| Crystal | Symmetry | Method | Result |
|---|---|---|---|
| Ba2HfPtO6 | Fm-3m | MS0 | unit cell volume 546.4 Å³; number of atoms in the cell 40 |
| Ba3UO6 | R-3 | DFT-r2SCAN | unit cell volume (hexagonal axes) 559.8 Å³; number of formula units Z 3; volume per atom 18.66 Å³ |
| Ga3AlAs4 | Amm2 | DFT-r2SCAN | unit cell volume 364.4 Å³; number of formula units Z 2 |
| LiAu6Zn2 | P42/mnm | DFT-r2SCAN | unit cell volume (Z = 2) 288.0 Å³; volume per atom 16.00 Å³ |